Q: What does r²SCAN give for L12 MnPt3 (space group Pm-3m)?
A: The total magnetic moment is 4.55 μB per formula unit.

Q: What does HSE06 give for MgRuSn2O6 (space group C2/m) (remark: another spin order may be lower)?
A: The total magnetic moment is 0.91 μB per formula unit.

Task: estimate the r²SCAN result for Ca2MnIrSi2 (space group P21/m).
Answer: total magnetic moment 0.00 μB per formula unit

Q: What does r²SCAN give for NaBa2H2I3 (space group Imm2)?
A: The total magnetic moment is 0.00 μB per formula unit.

Q: What does HSE06 give for Mn4Pd4Ge (space group I4/mmm) (remark: not the ground state)?
A: The total magnetic moment is 18.31 μB per formula unit.

Task: estimate the r²SCAN result for BaSrPb6 (space group R3m).
Answer: total magnetic moment 0.00 μB per formula unit

Q: What does r²SCAN give for Mn2Pt2Al (space group I4/mmm)?
A: The total magnetic moment is 0.00 μB per formula unit.

Task: estimate the optB86b-vdW result for A15 trivanadium silicide (space group Pm-3n).
Answer: total magnetic moment 0.00 μB per formula unit

Q: What does LDA+U give for cubic perovskite BaVO3?
A: The total magnetic moment is 1.0 μB per formula unit.

Task: estimate the LDA+U+SOC result for CuNiGe3O8 (space group Cm) (remark: another spin order may be lower).
Answer: total magnetic moment 2.98 μB per formula unit

Task: estimate the r²SCAN+U result for NaMnIO6 (space group P312) (remark: the magnetic order is undecided).
Answer: total magnetic moment 3.00 μB per formula unit

Q: What does r²SCAN give for NaMgH3 (space group R-3c)?
A: The total magnetic moment is 0.00 μB per formula unit.